First-principles data

r²SCAN + spin-orbit coupling run on KBPO₄F (space group Cc, monoclinic), holes (remark: The holes are so heavy that they may hop rather than move in bands, which the calculation assumes) finished: Seebeck coefficient α for a doping density of 1e+18/cm³ at room temperature = 824 μV K⁻¹, Seebeck coefficient α for a doping density of 1e+19/cm³ at room temperature = 626 μV K⁻¹, Seebeck coefficient α for a doping density of 1e+20/cm³ at room temperature = 427 μV K⁻¹, Seebeck coefficient α for a doping density of 1e+21/cm³ at room temperature = 227 μV K⁻¹
r²SCAN+rVV10 run on TlLaC₂O₆ (space group C2/c, monoclinic) finished: magnetic moment per atom = 0.00 Bohr magnetons per atom
B1WC run on SiSn (space group P3m1), -2.25% biaxial strain in the (0001) plane, other dimensions held finished: calculated band gap E_g = 1.12 eV
r2SCAN run on wurtzite BeTe (space group P6₃mc, hexagonal), T/K = 600 finished: lattice thermal conductivity along the a axis within a single 100 nm grain = 16 W/mK, phonon thermal conductivity in the b direction inside one 100 nm grain = 16 W/mK, grain-interior phonon thermal conductivity parallel to c at 100 nm grain size = 15 W/mK